Computed values

Sn2SeTe [R-3m] by GGA-PBEsol => unit cell volume (hexagonal axes) 343.1 Å³, number of formula units Z 3
mercury molybdenum telluride (HgMoTe2) [P-6m2, #187] by r2SCAN+rVV10 => unit cell volume 106.9 Å³, number of atoms in the cell 4, volume per atom 26.73 Å³
ordered Mg0.5Zn0.5O [P4/mmm, #123] by rigid-ion Morse (force field) => volume of the conventional unit cell 37.16 Å³, number of atoms in the cell 4
W2NbAl5 intermetallic [I4/mmm, #139] by TM => cell volume V (16 atoms) 246.1 Å³
NaAlGe [P4/nmm] by r2SCAN+rVV10 => cell volume V 125.1 Å³, number of formula units Z 2
Ca4BaTe2Se3 [Cm, #8] by r²SCAN => conventional cell volume 616.5 Å³, number of formula units Z 2, volume per atom 30.83 Å³
hexagonal FeGe [P6/mmm] by r²SCAN => unit cell volume 88.02 Å³, number of atoms in the cell 6
A15 PbNb3 by GGA-PBEsol => cell volume 149.1 Å³, number of formula units Z 2